{"compound": "Cu2ZnSiS4", "space_group": "Pc, monoclinic", "system": "vacant S site (Vac_{S}), site 2a: 0.62 0.14 0.99", "method": "r2SCAN with HSE06 band edges", "E(2+/0) - E_VBM [eV]": 0.49, "E_CBM - E(2+/0) [eV]": 2.57, "E(0/-) - E_VBM [eV]": 2.02, "E_CBM - E(0/-) [eV]": 1.04, "E(-/2-) - E_VBM [eV]": 2.36, "E_CBM - E(-/2-) [eV]": 0.69}
{"compound": "alpha-Al2O3", "space_group": "R-3c", "system": "Cl on O's site next to Mg on Al's site", "method": "PBE0", "E(2+/0) - E_VBM [eV]": 0.98}
{"compound": "Bi2TeO6", "space_group": "P2_1/c, monoclinic", "system": "H interstitial (H_{i})", "method": "r2SCAN with HSE06 band edges", "remark": "further charges may be stable", "E(+/-) - E_VBM [eV]": 3.16, "E_CBM - E(+/-) [eV]": 1.75}
{"compound": "Zr3O3N2", "space_group": "Cmcm, orthorhombic", "system": "substitutional C impurity at the N site (C_{N})", "method": "r2SCAN with HSE06 band edges", "remark": "further charges may be stable", "E(3+/-) - E_VBM [eV]": 1.60, "E_CBM - E(3+/-) [eV]": 2.48}
{"compound": "CsAgO", "space_group": "I4/mmm, tetragonal", "system": "O self-interstitial (O_{i})", "method": "r2SCAN+rVV10 with HSE06 band edges", "remark": "further charges may be stable", "E(0/-) - E_VBM [eV]": 1.10, "E_CBM - E(0/-) [eV]": 1.64, "E(-/2-) - E_VBM [eV]": 2.40, "E_CBM - E(-/2-) [eV]": 0.35}
{"compound": "BiScS3", "space_group": "P2_1/m, monoclinic", "system": "substitutional Pb impurity at the Bi site (Pb_{Bi})", "method": "DFT-HSE06", "remark": "further charges may be stable", "E(2+/+) - E_VBM [eV]": 0.10, "E_CBM - E(2+/+) [eV]": 1.71, "E(+/-) - E_VBM [eV]": 0.19, "E_CBM - E(+/-) [eV]": 1.62}
{"compound": "spurrite (Ca5Si2O8(CO3))", "system": "substitutional La impurity at the Ca site (La_{Ca}), Wyckoff position 4e at (0.04, 0.06, 0.26)", "method": "r2SCAN with HSE06 band edges", "E(+/-) - E_VBM [eV]": 4.81, "E_CBM - E(+/-) [eV]": 1.58}
{"compound": "NaCl-type SrS", "system": "substitutional N impurity at the S site (N_{S})", "method": "r2SCAN+rVV10 with HSE06 band edges", "E(2+/+) - E_VBM [eV]": 0.61, "E_CBM - E(2+/+) [eV]": 2.84, "E(+/0) - E_VBM [eV]": 0.73, "E_CBM - E(+/0) [eV]": 2.72, "E(0/-) - E_VBM [eV]": 1.84, "E_CBM - E(0/-) [eV]": 1.61}
{"compound": "chalcopyrite AgGaS2", "system": "substitutional Si impurity at the Ga site (Si_{Ga})", "method": "DFT-HSE06", "E(+/0) - E_VBM [eV]": 2.22, "E_CBM - E(+/0) [eV]": 0.03}
{"compound": "La2Si2O7", "space_group": "P1", "system": "interstitial O", "method": "DFT-HSE06", "E(2+/+) - E_VBM [eV]": 0.75, "E_CBM - E(2+/+) [eV]": 5.41, "E(+/0) - E_VBM [eV]": 0.77, "E_CBM - E(+/0) [eV]": 5.39, "E(0/2-) - E_VBM [eV]": 2.96, "E_CBM - E(0/2-) [eV]": 3.20}
{"compound": "MgP4", "space_group": "P2_1/c, monoclinic", "system": "substitutional Se impurity at the P site (Se_{P}), Wyckoff position 4e at (0.25, 0.21, 0.75)", "method": "r2SCAN with HSE06 band edges", "E(+/0) - E_VBM [eV]": 1.06, "E_CBM - E(+/0) [eV]": 0.14}
{"compound": "Mg2SnS4", "space_group": "Pnma", "system": "Sn vacancy", "method": "r2SCAN with HSE06 band edges", "remark": "further charges may be stable", "E(2+/0) - E_VBM [eV]": 1.65, "E_CBM - E(2+/0) [eV]": 1.59, "E(0/2-) - E_VBM [eV]": 2.27, "E_CBM - E(0/2-) [eV]": 0.97, "E(3-/4-) - E_VBM [eV]": 2.83, "E_CBM - E(3-/4-) [eV]": 0.41}
{"compound": "tungstenite (WS2)", "space_group": "P6_3/mmc, hexagonal", "system": "substitutional Ru impurity at the W site (Ru_{W})", "method": "DFT-HSE06", "E(+/0) - E_VBM [eV]": 0.35, "E_CBM - E(+/0) [eV]": 1.24, "E(0/-) - E_VBM [eV]": 1.41, "E_CBM - E(0/-) [eV]": 0.18}
{"compound": "LaB3O6", "space_group": "C2/c, monoclinic", "system": "substitutional C impurity at the O site (C_{O}), 8f site, fractional coordinates 0.1, 0.31, 0.99", "method": "r2SCAN with HSE06 band edges", "E(4+/2+) - E_VBM [eV]": 1.45, "E_CBM - E(4+/2+) [eV]": 5.95, "E(2+/+) - E_VBM [eV]": 2.85, "E_CBM - E(2+/+) [eV]": 4.55, "E(-/2-) - E_VBM [eV]": 4.06, "E_CBM - E(-/2-) [eV]": 3.34}
{"compound": "AuAsO4", "space_group": "C2/c", "system": "Ce on Au's site", "method": "DD-RSH-CAM", "E(-/2-) - E_VBM [eV]": 4.68, "E_CBM - E(-/2-) [eV]": 0.97}
{"compound": "SiC", "space_group": "P3m1", "system": "Al on C's site, site 1c at 2/3 1/3 0.95", "method": "r2SCAN with HSE06 band edges", "E(+/0) - E_VBM [eV]": 1.44, "E_CBM - E(+/0) [eV]": 1.19}
{"compound": "KNb3O8", "space_group": "Cmcm", "system": "interstitial O", "method": "DFT-HSE06", "E(+/0) - E_VBM [eV]": 1.64, "E_CBM - E(+/0) [eV]": 2.48, "E(0/2-) - E_VBM [eV]": 2.91, "E_CBM - E(0/2-) [eV]": 1.21}
{"compound": "olivine-type MgAl2S4", "system": "substitutional Be impurity at the Al site (Be_{Al}), Wyck. 4c, x/a = 0.41, y/b = 0.25, z/c = 0.91", "method": "r2SCAN with HSE06 band edges", "E(0/-) - E_VBM [eV]": 0.90, "E_CBM - E(0/-) [eV]": 3.16}
{"compound": "BaGa(BO3)F2", "space_group": "P63/m", "system": "Mg on Ga's site", "method": "r2SCAN with HSE06 band edges", "remark": "further charges may be stable", "E(0/-) - E_VBM [eV]": 2.13, "E_CBM - E(0/-) [eV]": 5.08}
{"compound": "MgZnTeSe", "space_group": "R3m, rhombohedral", "system": "substitutional F impurity at the Te site (F_{Te})", "method": "DFT-HSE06", "E(+/-) - E_VBM [eV]": 1.66, "E_CBM - E(+/-) [eV]": 0.88}
{"compound": "La3CuSiSe7", "space_group": "P6_3, hexagonal", "system": "substitutional F impurity at the Se site (F_{Se}), Wyck. 6c, x/a = 0.11, y/b = 0.58, z/c = 0.73", "method": "DFT-HSE06", "E(+/-) - E_VBM [eV]": 1.88, "E_CBM - E(+/-) [eV]": 0.39}
{"compound": "SrCa5S6", "space_group": "C2/m", "system": "N on S's site, site 8j at 0.24 0.33 0.75", "method": "DFT-HSE06", "E(2+/0) - E_VBM [eV]": 0.89, "E_CBM - E(2+/0) [eV]": 2.53, "E(0/-) - E_VBM [eV]": 1.48, "E_CBM - E(0/-) [eV]": 1.94}
{"compound": "Ba2InGaO5", "space_group": "Imma, orthorhombic", "system": "substitutional Si impurity at the Ga site (Si_{Ga})", "method": "DFT-HSE06", "E(+/0) - E_VBM [eV]": 2.89, "E_CBM - E(+/0) [eV]": 0.01}
{"compound": "Cu2CdGeTe2Se2", "space_group": "Fmm2, orthorhombic", "system": "substitutional F impurity at the Te site (F_{Te})", "method": "r2SCAN+rVV10 with HSE06 band edges", "E(+/-) - E_VBM [eV]": 0.29, "E_CBM - E(+/-) [eV]": 0.32}